First-principles data

## Bi2CuPtO6 [P21/c]
DFT-r2SCAN results
mean vibrational frequency: 304 cm-1
Debye temperature θD from the average phonon frequency: 584 K
maximum phonon gap: 19 cm-1
energy of zero-point lattice vibrations: 56.6 meV atom⁻¹
isochoric specific heat capacity (298 K): 0.262 J/g·K

## Cu2HgSnTeSe3 [Cm]
r2SCAN+rVV10 results
mean vibrational frequency: 125 cm-1
Debye temperature θD from the average phonon frequency: 239 K
maximum phonon gap: 7 cm-1
energy of zero-point lattice vibrations: 23.2 meV atom⁻¹
isochoric specific heat capacity (298 K): 0.237 J/g·K